breyite (CaSiO3) in P-1 by r2SCAN → unit cell volume (Z = 6) 375.9 Å³
SnGeSi2O8 in #44 by r2SCAN → unit cell volume 222.5 Å³, number of atoms in the cell 24
pyrite-type OsTe2 by LDA → volume of the unit cell (12 atoms) 257.2 Å³, volume per atom 21.43 Å³
CoNiSi in #38 by MACE-MPA-0 (machine-learned potential) → volume of the conventional unit cell (Z = 6) 200.6 Å³
IrAsTe in #31 by r2SCAN → unit cell volume 124.0 Å³, number of atoms in the cell 6
Na2Sn(C2O4)2 in #15 by r2SCAN → unit cell volume (60 atoms) 753.0 Å³
CsHg4Bi3 in #123 by LAK → unit-cell volume 306.9 Å³, number of formula units Z 1
La3YO in #221 by r2SCAN → unit cell volume (5 atoms) 140.0 Å³
Ni9Ge in #83 by r2SCAN → cell volume V (Z = 1) 107.3 Å³
NaSbTeO6 in P321 by r2SCAN+rVV10 → cell volume V 324.8 Å³, number of formula units Z 3
Ir3Te2Se4 in C2/m by r2SCAN → unit-cell volume 374.8 Å³, number of formula units Z 2, volume per atom 20.82 Å³
SrRuO3 in #74 by r2SCAN → volume of the unit cell (Z = 4) 243.8 Å³
K2CoSe2 in #72 by PBEsol (remark: not the ground state) → unit cell volume 547.1 Å³, number of formula units Z 4, volume per atom 27.36 Å³
Co3Pt in #139 by MACE-MPA-0 (machine-learned potential) → conventional cell volume (8 atoms) 98.29 Å³, volume per atom 12.29 Å³
Ag2MgSnS3Se in #8 by PBEsol → volume of the conventional unit cell 384.6 Å³, number of atoms in the cell 16, volume per atom 24.04 Å³
Cs4BiCu6SbF22 in #1 by r2SCAN+U → unit cell volume (Z = 2) 1127 Å³, volume per atom 16.57 Å³
Ba2PbTeO6 in #87 by HSE06 → cell volume V (20 atoms) 323.6 Å³
MnO in #119 by r2SCAN+U → unit-cell volume (4 atoms) 52.80 Å³
Ta6GaSi in #187 by r2SCAN → unit cell volume (8 atoms) 136.7 Å³, volume per atom 17.09 Å³
NiAu2Zn3 in #123 by SevenNet-0 (machine-learned potential) (remark: doubtful: it relaxed to a cell whose proportions differ from the given one's by over 8%) → volume of the conventional unit cell 89.04 Å³, number of atoms in the cell 6, volume per atom 14.84 Å³
Pt6SiGe3 in C2/m by r2SCAN+SOC → unit cell volume (20 atoms) 316.6 Å³
Nb6FeIn in #200 by r2SCAN → conventional cell volume (Z = 1) 141.4 Å³
Y2Zr2O7 in #12 by PBEsol → unit cell volume 354.1 Å³, number of formula units Z 2, volume per atom 16.09 Å³
CsRbBi2F8 in P2/m by PBEsol → unit-cell volume 226.5 Å³, number of formula units Z 1, volume per atom 18.88 Å³
Ba3Ta2O8 in #166 by SevenNet-0 (machine-learned potential) → cell volume (hexagonal axes) 709.5 Å³, number of atoms in the cell 39
SrAlN in #129 by MACE-MPA-0 (machine-learned potential) → volume of the unit cell 113.1 Å³, number of formula units Z 2
YTaN2O in Fmm2 by PBEsol → volume of the unit cell 486.3 Å³, number of formula units Z 8
SrAl2Bi2 in #194 by PET-OMAD-S (machine-learned potential) → volume of the conventional unit cell 314.7 Å³, number of formula units Z 2, volume per atom 31.47 Å³
Ni3Si in #139 by r2SCAN → unit cell volume 167.2 Å³, number of formula units Z 4
NaScO2 in #166 by r2SCAN+D3(BJ) → unit cell volume (hexagonal axes, 12 atoms) 167.6 Å³
VSi2 in #139 by PBE → cell volume V (Z = 2) 76.95 Å³
Zr3GeO8 in #123 by rigid-ion Morse (force field) → unit-cell volume (12 atoms) 126.9 Å³